Calculated properties

formula & symmetry & theory & remark & result \\
\hline
Nb₂GeN & P6₃/mmc & DFT (r2SCAN) & - & cell volume V 113.0 Å³; number of atoms in the cell 8 \\
V₃IrRh₂ & C2/m & DFT-PBEsol & - & cell volume (12 atoms) 159.3 Å³; volume per atom 13.28 Å³ \\
In₃As₂Sb & P3m1 & DFT (r2SCAN) & - & unit cell volume 368.5 Å³; number of atoms in the cell 12; volume per atom 30.71 Å³ \\
Ti₃Nb₂Cr₂ & C2/m & MACE-MPA-0 (machine-learned potential) & - & cell volume V (14 atoms) 221.2 Å³ \\
Li₂Cu₂TeO₆ & C2/m & r2SCAN+U & - & unit-cell volume 235.0 Å³; number of atoms in the cell 22 \\
Sn2Si3CGe4 & Imm2 & DFT-PBE & - & unit cell volume 440.0 Å³; number of atoms in the cell 20 \\
trimanganese bis(orthophosphate) & Cmce & r2SCAN+U & - & cell volume V 569.4 Å³; number of atoms in the cell 52 \\
V₅Mo & P2/m & r2SCAN+rVV10 & - & unit-cell volume (6 atoms) 81.15 Å³ \\
ScV₃O₆ & R3 & DFT (r2SCAN) & - & cell volume (hexagonal axes, 30 atoms) 314.4 Å³ \\
GaAl₂P₃ & I4̄m2 & DFT (LDA) & - & unit-cell volume 241.9 Å³; number of atoms in the cell 12 \\
CrTiMoO₈ & P2₁/m & r2SCAN+rVV10 & - & unit cell volume (22 atoms) 301.4 Å³ \\
BaZrO3 & I4/mcm & rigid-ion Morse (force field) & doubtful & volume of the conventional unit cell 295.6 Å³; number of formula units Z 4; volume per atom 14.78 Å³ \\
BaCu₂InS₄ & I4̄2m & DFT (r2SCAN) & - & cell volume 356.5 Å³; number of formula units Z 2 \\
V₂MoAu & P4/mmm & DFT-PBEsol & - & unit-cell volume 58.20 Å³; number of atoms in the cell 4 \\
BaPb₂Te₃ & P3̄m1 & hybrid DFT (HSE06) & - & volume of the conventional unit cell (Z = 2) 450.0 Å³; volume per atom 37.50 Å³ \\
Bi2PbSnO6 & Pmm2 & LAK & - & volume of the unit cell (Z = 1) 176.1 Å³ \\